Simulation summary

a-Al2O3–ZrO2 (36.1 mol% Al2O3, 63.9 mol% ZrO2) by r2SCAN+rVV10 (remark: a learned potential made the glass) → isochoric specific heat capacity from harmonic phonons at 100 K 0.183 kJ/(kg K), isochoric specific heat capacity from harmonic phonons at 150 K 0.310 kJ/(kg K), isochoric specific heat capacity from harmonic phonons at 200 K 0.417 kJ/(kg K), isochoric specific heat capacity from harmonic phonons at 250 K 0.500 kJ/(kg K), isochoric specific heat capacity from harmonic phonons at room temperature 0.564 kJ/(kg K), isochoric specific heat capacity from harmonic phonons at 400 K 0.647 kJ/(kg K)
amorphous Hf69Nb25Bi6 oxide by r2SCAN+rVV10 (remark: a learned potential made the glass) → isochoric specific heat capacity from harmonic phonons at 100 K 0.130 kJ/(kg K), isochoric specific heat capacity from harmonic phonons at 150 K 0.192 kJ/(kg K), isochoric specific heat capacity from harmonic phonons at 200 K 0.240 kJ/(kg K), isochoric specific heat capacity from harmonic phonons at 250 K 0.276 kJ/(kg K), isochoric specific heat capacity from harmonic phonons at room temperature 0.303 kJ/(kg K), isochoric specific heat capacity from harmonic phonons at 400 K 0.337 kJ/(kg K)
Mo40Al23Y20Zr17 amorphous alloy (at.%) by r²SCAN (remark: a learned potential made the glass) → isochoric specific heat capacity from harmonic phonons at 100 K 0.203 kJ/(kg K), isochoric specific heat capacity from harmonic phonons at 150 K 0.254 kJ/(kg K), isochoric specific heat capacity from harmonic phonons at 200 K 0.279 kJ/(kg K), isochoric specific heat capacity from harmonic phonons at 250 K 0.292 kJ/(kg K), isochoric specific heat capacity from harmonic phonons at room temperature 0.300 kJ/(kg K), isochoric specific heat capacity from harmonic phonons at 400 K 0.309 kJ/(kg K)
a-As5Te25Se70 (at.%) by r2SCAN+rVV10 (remark: a learned potential made the glass) → isochoric specific heat capacity from harmonic phonons at 100 K 0.209 kJ/(kg K), isochoric specific heat capacity from harmonic phonons at 150 K 0.239 kJ/(kg K), isochoric specific heat capacity from harmonic phonons at 200 K 0.253 kJ/(kg K), isochoric specific heat capacity from harmonic phonons at 250 K 0.260 kJ/(kg K), isochoric specific heat capacity from harmonic phonons at room temperature 0.264 kJ/(kg K), isochoric specific heat capacity from harmonic phonons at 400 K 0.268 kJ/(kg K)